compound  space group  method  result
copper tantalum oxide CuTaO3  R-3  r2SCAN + spin-orbit coupling  spin-orbit-induced spin splitting in the valence band 0.00 meV; spin-splitting parameter α of the valence band 0.00 eV Å; magnitude of the conduction-band spin splitting 0.00 meV; conduction band spin splitting parameter αc 0.00 eV Å
intermetallic ZrFeCoAl  F-43m  r²SCAN  ΔE_hull 99 meV/atom; E_coh per atom 4.99 eV/atom; ρ 6.82 g/cm³
intermetallic CoRh4Ni2Cu  P4mm  PET-OMat-S (machine-learned potential)  heat of formation 0.07 eV/atom
P2_13 FeSi(100) grown on I4/mmm BaO2(001)  -  r2SCAN+rVV10  W_sep 2.86 J m-2; minimum atom–atom distance between film and substrate 1.62 Å; interface dipole barrier -0.105 eV